rhombohedral Mn₆Si₃Ge (space group R3m) / PBEsol / unit-cell volume (hexagonal axes): 373.6 Å³ / number of formula units Z: 3
tetragonal CdLi₂I₄ (space group I4̄2m) / PBEsol / unit-cell volume: 499.1 Å³ / number of formula units Z: 2
CdHg3Mg4S2Se6 (space group Cm) / PET-MAD-S 1.6 (machine-learned potential) / unit-cell volume (32 atoms): 865.9 Å³
tetragonal AuPd₅ (space group P4/mmm) / PBEsol / unit-cell volume: 89.70 Å³ / number of atoms in the cell: 6 / volume per atom: 14.95 Å³
GaNbF6 (space group Fm-3m) / PBEsol / unit-cell volume (Z = 4): 717.5 Å³
Cu2CdGaO4 (space group I-42m) / r2SCAN / unit-cell volume: 180.8 Å³ / number of formula units Z: 2
trigonal Ti₂Hf₃Se₇Te₃ (space group P3m1) / SCAN+rVV10 / unit-cell volume: 382.6 Å³ / number of formula units Z: 1 / volume per atom: 25.51 Å³
rhombohedral CaSr (space group R3̄m) / r2SCAN / unit-cell volume (hexagonal axes): 298.3 Å³ / number of atoms in the cell: 6
SmLu (space group Fd-3m) / r2SCAN / unit-cell volume: 1000 Å³ / number of formula units Z: 16
rhombohedral strontium hexafluorogermanate (space group R3̄) / HSEsol+SOC / unit-cell volume (hexagonal axes): 414.6 Å³ / number of atoms in the cell: 24
cubic P₄SiSe₈ (space group F4̄3m) / PBEsol / unit-cell volume (52 atoms): 1181 Å³
cubic SnCoMn₂ (space group F4̄3m) / r2SCAN / unit-cell volume (16 atoms): 238.8 Å³
monoclinic HfSTe (space group C2/m) / r2SCAN+D3(BJ) / unit-cell volume: 325.6 Å³ / number of atoms in the cell: 12
ilmenite-type NaNbO3 (space group R-3) / r2SCAN / unit-cell volume (hexagonal axes): 384.3 Å³ / number of formula units Z: 6
orthorhombic silica (space group Pnma) / r2SCAN / unit-cell volume: 100.8 Å³ / number of atoms in the cell: 12
tetragonal MoCs₂OF₅ (space group I4mm) / PET-OMat-S+D3(BJ) (machine-learned potential) / unit-cell volume: 391.3 Å³ / number of atoms in the cell: 18 / volume per atom: 21.74 Å³
rhombohedral Al₂PAs (space group R3m) / MACE-MPA-0 (machine-learned potential) / unit-cell volume (hexagonal axes): 263.2 Å³ / number of formula units Z: 3
ZrMnCu4 (space group F-43m) / r2SCAN / unit-cell volume (24 atoms): 331.9 Å³ / volume per atom: 13.83 Å³
rhombohedral MoTaS₂Te₂ (space group R3m) / rev-vdW-DF2 / unit-cell volume (hexagonal axes): 401.9 Å³ / number of atoms in the cell: 18
monoclinic RbAsH₄ (space group C2) / PBEsol / unit-cell volume (Z = 2): 206.0 Å³
YAg2Al (space group P63/mmc) / PET-OMat-S (machine-learned potential) / unit-cell volume: 167.0 Å³ / number of formula units Z: 2
orthorhombic AgBaSO (space group Pmmm) / LDA / unit-cell volume (Z = 1): 82.37 Å³
orthorhombic Fe₅V (space group Cmmm) / r2SCAN (remark: doubtful) / unit-cell volume (12 atoms): 142.5 Å³
monoclinic CoSbO₄ (space group P2/c) / r2SCAN+U / unit-cell volume: 120.1 Å³ / number of formula units Z: 2